When Te0.77As0.13Ge0.1 glass is calculated with r2SCAN+rVV10 (remark: a learned potential made the glass; its conductivities tend to be high), the Cahill-Watson-Pohl minimum thermal conductivity at T = 300 K is 0.23 W/mK, the Cahill-Pohl minimum thermal conductivity at high temperature is 0.23 W/mK, the longitudinal wave velocity is 2.15 km/s and the shear sound velocity is 1.15 km/s.

When S0.7Ge0.15Te0.15 glass is calculated with r2SCAN+rVV10 (remark: a learned potential made the glass; its conductivities tend to be high), the Cahill-Watson-Pohl minimum thermal conductivity at T = 300 K is 0.30 W/mK, the Cahill-Pohl minimum thermal conductivity at high temperature is 0.30 W/mK, the longitudinal wave velocity is 2.44 km/s and the shear sound velocity is 1.31 km/s.

When amorphous C at 2.484 g/cm³ is calculated with r2SCAN+rVV10 (remark: a learned potential made the glass), the Cahill-Watson-Pohl minimum thermal conductivity at T = 300 K is 1.8 W/mK, the Cahill-Pohl minimum thermal conductivity at high temperature is 3.9 W/mK, the longitudinal wave velocity is 13.1 km/s and the shear sound velocity is 7.56 km/s.

When amorphous Bi55Te45 oxide is calculated with r2SCAN+rVV10 (remark: a learned potential made the glass), the Cahill-Watson-Pohl minimum thermal conductivity at T = 300 K is 0.49 W/mK, the Cahill-Pohl minimum thermal conductivity at high temperature is 0.51 W/mK, the longitudinal wave velocity is 2.86 km/s and the shear sound velocity is 1.56 km/s.

When silicon-boron-carbon glass (5 at.% Si, 15 at.% B and 80 at.% C, ρ = 2.995 g/cm³) is calculated with r2SCAN+rVV10 (remark: a learned potential made the glass), the Cahill-Watson-Pohl minimum thermal conductivity at T = 300 K is 1.9 W/mK, the Cahill-Pohl minimum thermal conductivity at high temperature is 4.8 W/mK, the longitudinal wave velocity is 14.1 km/s and the shear sound velocity is 8.61 km/s.

When amorphous As32Sb31Te37 is calculated with r2SCAN+rVV10 (remark: a learned potential made the glass; its conductivities tend to be high), the Cahill-Watson-Pohl minimum thermal conductivity at T = 300 K is 0.27 W/mK, the Cahill-Pohl minimum thermal conductivity at high temperature is 0.27 W/mK, the longitudinal wave velocity is 2.37 km/s and the shear sound velocity is 1.26 km/s.

When amorphous Si39Hf37Al24 oxide is calculated with r2SCAN+rVV10 (remark: a learned potential made the glass), the Cahill-Watson-Pohl minimum thermal conductivity at T = 300 K is 0.94 W/mK, the Cahill-Pohl minimum thermal conductivity at high temperature is 1.0 W/mK, the longitudinal wave velocity is 4.93 km/s and the shear sound velocity is 2.74 km/s.

We ran r2SCAN+rVV10 on Ge0.44Se0.34Si0.22 glass (remark: a learned potential made the glass; its conductivities tend to be high) and found that its Cahill-Watson-Pohl minimum thermal conductivity at T = 300 K is 0.52 W/mK, its Cahill-Pohl minimum thermal conductivity at high temperature is 0.54 W/mK, its longitudinal wave velocity is 3.83 km/s and its shear sound velocity is 2.20 km/s.

When S0.5Sb0.23Ag0.2Se0.07 glass is calculated with r2SCAN+rVV10 (remark: a learned potential made the glass; its conductivities tend to be high), the Cahill-Watson-Pohl minimum thermal conductivity at T = 300 K is 0.38 W/mK, the Cahill-Pohl minimum thermal conductivity at high temperature is 0.39 W/mK, the longitudinal wave velocity is 2.93 km/s and the shear sound velocity is 1.46 km/s.

We ran r2SCAN+rVV10 on amorphous Si81Ba19 oxynitride with 77% N (remark: a learned potential made the glass) and found that its Cahill-Watson-Pohl minimum thermal conductivity at T = 300 K is 1.2 W/mK, its Cahill-Pohl minimum thermal conductivity at high temperature is 1.4 W/mK, its longitudinal wave velocity is 6.75 km/s and its shear sound velocity is 3.78 km/s.

We ran r2SCAN+rVV10 on amorphous Si58Al30Zr12 oxynitride with 35% N (remark: a learned potential made the glass) and found that its Cahill-Watson-Pohl minimum thermal conductivity at T = 300 K is 1.3 W/mK, its Cahill-Pohl minimum thermal conductivity at high temperature is 1.7 W/mK, its longitudinal wave velocity is 7.61 km/s and its shear sound velocity is 4.20 km/s.